trigonal Hf₂ZrS₄Te₂ (No. 156)
functional: r2SCAN+D3(BJ)
unit cell volume: 224.9 Å³
number of formula units Z: 1

monoclinic Mg₁₀Mn₂V₃O₁₅ (magnesium manganese vanadium oxide) (No. 8)
functional: r2SCAN+U
unit cell volume: 581.4 Å³
number of atoms in the cell: 60

monoclinic Rb₂LiVI₆ (rubidium lithium vanadium iodide) (No. 12)
functional: r2SCAN+U+rVV10
unit cell volume (Z = 2): 735.8 Å³

trigonal NiIr₁₁PtCdSn₁₂Bi₂ (No. 156)
functional: r2SCAN
unit cell volume: 566.2 Å³
number of atoms in the cell: 28

monoclinic Nb₅Pt intermetallic (No. 12)
functional: r2SCAN
unit cell volume: 210.1 Å³
number of atoms in the cell: 12

orthorhombic BiSc₂NbO₈ (bismuth scandium niobium oxide) (No. 65)
functional: r2SCAN
unit cell volume (Z = 2): 296.9 Å³

trigonal Cs₃MoF₆ (cesium molybdenum fluoride) (No. 163)
functional: PBE
unit cell volume: 528.2 Å³
number of formula units Z: 2

triclinic Li₁₈Cd₁₁Sn₉SbHS₃₉ (No. 1)
functional: r2SCAN
unit cell volume: 1822 Å³
number of atoms in the cell: 79

CoAsS (Pmn21)
functional: r2SCAN
unit cell volume (Z = 2): 88.16 Å³
volume per atom: 14.69 Å³

orthorhombic TiHg intermetallic (No. 51)
functional: HSE06
unit cell volume: 74.49 Å³
number of formula units Z: 2
volume per atom: 18.62 Å³

orthorhombic Bi₂SiO₅ (No. 36)
functional: r2SCAN
unit cell volume (Z = 4): 446.8 Å³

tetragonal Ta₂HfW₅ intermetallic (No. 115)
functional: r2SCAN
unit cell volume (Z = 1): 134.6 Å³

Sn2GeSe3 (Immm)
functional: r2SCAN+rVV10
unit cell volume (12 atoms): 301.8 Å³

rhombohedral MgGeAs₂ (No. 166)
functional: PET-OMat-S (machine-learned potential)
unit cell volume (hexagonal axes): 246.0 Å³
number of atoms in the cell: 12
volume per atom: 20.50 Å³

santarosaite (CuB₂O₄)
functional: r2SCAN
unit cell volume: 741.7 Å³
number of atoms in the cell: 84

trigonal YZrSbO₆ (No. 149)
functional: r2SCAN
unit cell volume (Z = 1): 119.9 Å³